{"compound": "Sn2S", "space_group": "P63/mmc", "method": "PBEsol", "formation energy [eV atom⁻¹]": -0.2}
{"compound": "orthorhombic ScIrPtGa", "space_group": "Pmmm, No. 47", "method": "r2SCAN", "color coordinate L*": 75, "a* coordinate in CIELAB color space": 2, "CIELAB yellow-blue coordinate b*": -2, "C*": 3}
{"compound": "tetragonal ZnCN2", "space_group": "I-42d, No. 122", "system": "In on the Zn site (In(Zn)), reservoirs: phases into which the host would decompose", "method": "r2SCAN with HSE06 band edges", "formation energy at the VBM for charge state +1 [eV]": -1.12, "formation energy at the VBM for charge state 0 [eV]": 1.95, "formation energy at the VBM for charge state -1 [eV]": 4.78}
{"compound": "rhombohedral Sc2(SO4)3", "space_group": "R-3c, No. 167", "system": "holes", "method": "HSE06 with spin–orbit coupling", "Seebeck coefficient α for a doping density of 1e+18/cm³ at 600 K [uV/K]": 741, "Seebeck coefficient α for a doping density of 1e+19/cm³ at 600 K [uV/K]": 542, "Seebeck coefficient α for a doping density of 1e+20/cm³ at 600 K [uV/K]": 346, "Seebeck coefficient α for a doping density of 1e+21/cm³ at 600 K [uV/K]": 166}